Simulation summary

AuBe in P213, (001) surface, 11.6 Å film by PBEsol -> WF 4.83 eV
(111)-oriented Ni₆Mg₂B surface in Fm-3m, #225 by r2SCAN -> WF 4.70 eV
ordered W₀.₅Mo₀.₅Te₂ in Pmn2₁, #31, two-dimensional crystal, 1 layer by r2SCAN+rVV10 -> WF 4.67 eV
chromium diselenide (CrSe₂), two-dimensional crystal by r2SCAN+rVV10 -> WF 6.05 eV